{"formula": "YCoGe2", "sg": "Cmcm, orthorhombic", "xc": "r²SCAN", "formation energy [eV/atom]": -0.6}
{"formula": "K2TiGeSi2O9", "sg": "P21/m", "xc": "r2SCAN+U", "formation energy [eV/atom]": -2.8}
{"formula": "MgMn3O4", "sg": "P63mc, hexagonal", "xc": "r2SCAN+U", "atomic volume [Å3/atom]": 13}
{"formula": "rock-salt KCl", "sg": "Fm-3m", "xc": "r2SCAN+rVV10", "first moment of the normalized potassium partial phonon density of states [cm-1]": 121, "first moment of the normalized chlorine partial phonon density of states [cm-1]": 125}
{"formula": "K4B10O15(OH)4", "sg": "C2/c, monoclinic", "case": "O interstitial (O_i)", "xc": "HSE06", "charge-state transition level (0/-) referenced to the VBM [eV]": 2.63, "charge-state transition level (0/-) under the CBM [eV]": 4.38, "charge-state transition level (-/2-) referenced to the VBM [eV]": 3.24, "charge-state transition level (-/2-) under the CBM [eV]": 3.77}
{"formula": "ThCr2Si2-type TlCo2S2", "xc": "r²SCAN", "fractional change in magnetic moment per fractional change in volume": 0.09, "incompressibility K [GPa]": 53.0}
{"formula": "FeGaIn", "sg": "Pmmm, orthorhombic", "case": "fixed FeGaAl cell", "xc": "rMS-RPBEl", "theoretical band gap Eg [eV]": 0.0}
{"formula": "wurtzite-stannite Ag2HgSnS4", "xc": "r2SCAN and r2SCAN+rVV10", "frequency of the highest polar LO mode [cm-1]": 360}
{"formula": "CsYVCl6", "sg": "P312, trigonal", "xc": "r2SCAN+U+rVV10", "Cs-site Vzz [×10²¹ V/m²]": -7.12, "Cs quadrupolar asymmetry parameter ηQ": 0.00, "Cs quadrupolar coupling constant CQ (absolute value) [MHz]": 0.590, "Cs NQR frequency ν_NQR (highest line) [MHz]": 0.126, "Y-site Vzz [×10²¹ V/m²]": 1.16, "Y quadrupolar asymmetry parameter ηQ": 0.00}
{"formula": "RbCoIrS3", "sg": "P21/m, monoclinic", "xc": "r²SCAN", "hole effective mass along a direction 4° from [101] [m_0]": 2.6, "hole effective mass along b [m_0]": 4.9, "hole effective mass along a direction 12° from [10−1] [m_0]": 9.7}
{"formula": "cubic ZrO2(110) with a hexagonal V2AlC(0001) overlayer", "xc": "r2SCAN+rVV10", "remark": "this method failed a lab check: work of separation", "W_sep [J/m^2]": 2.43}
{"formula": "Lu5Y11O24", "sg": "P1, triclinic", "xc": "r²SCAN", "electron effective mass me* at 19° to [110] [m_0]": 0.54, "electron mass transverse to that direction [m_0]": 0.53}